Within GGA-PBE, MoAg (space group Cmmm) is found to have a unit cell volume (Z = 2) of 65.88 Å³ and a volume per atom of 16.47 Å³.